Simulation summary

PBEsol+DMFT predicts that La2TiNbGe2 (P-4m2) (+2% biaxial strain in the (001) plane, other dimensions held) has an electronic heat capacity coefficient γ of 17.922 mJ/(mol K²).
r²SCAN predicts that Pt5Au (P4/mmm) has an energy above hull of 26 meV/atom, a cohesive energy of 5.28 eV/atom, a states at Fermi level of 1.23 per eV per atom, an unenhanced Sommerfeld coefficient of 17.40 mJ/(mol K²) and a density of 20.72 g/cm³.